Ba₂Sr₂Ca [Immm]
functional: r2SCAN
nearest neighbours (Sr–Sr): 3.85 Å
nearest neighbours (Ba–Sr): 4.05 Å
nearest neighbours (Ca–Ca): 4.13 Å